compound; space group; system; functional; remark; result
TcPt3O6; Cmmm; -; hybrid DFT (HSE06); -; Debye temperature ΘD from the average sound velocity 447.4 K
Ba3WO6; Fm-3m; -; derived from HSE06, and from the Bethe-Salpeter equation (on r²SCAN's bands, from G0W0's gap), with any spin-orbit correction; -; excitation energy of the lowest optically active exciton, including any spin-orbit correction 3.94 eV
Ta₅Cr₄Mn; P4/mmm, No. 123; -; DFT (r2SCAN); -; "plasma energy ħω_p 5.04 eV; Fermi-surface rms average of vF 4.70 ×10⁵ m/s; resistivity–mean free path product (ρλ) 9.78 ×10⁻¹⁶ Ω m²; ħω_p,min 3.73 eV; Drude plasma energy (maximum over directions) 5.58 eV; ρ × λ (best axis) 7.73 ×10⁻¹⁶ Ω m²"
Al₂Cr₄Se₉; P3̄c1, No. 165; -; DFT (r2SCAN); -; "energy above hull (E_hull) 66 meV atom⁻¹; E_coh 3.77 eV per atom; density 5.33 g cm⁻³"
K₄InI₅; I4/mmm, No. 139; -; r²SCAN+rVV10; -; me* (∥ ab) 0.24 m_e
Cu5O2(AsO4)2; P-1; -; r²SCAN+U; -; "max. atomic moment 0.72 μ_B; magnetisation μ0M 0.00 T; energy of the lowest non-ferromagnetic order relative to the ferromagnetic state -19 meV per magnetic atom"
ZrVMn₄; R3m, No. 160; -; DFT (r2SCAN); -; "ε2^inter(0.5 eV) 55; ε2^inter(0.75 eV) 33; ε2^inter(1 eV) 31; ε2^inter(1.25 eV) 28; ε2^inter(1.5 eV) 26; ε2^inter(2 eV) 28"
BaAsSe₃; P2₁/c, No. 14; fluorine on the selenium site, Wyckoff site 4e at 0.13, 0.19, 0.95, growth conditions giving the lowest defect formation energy; r²SCAN+rVV10 with HSE06 band edges; further charges may be stable; E_form (EF at midgap) 1.23 eV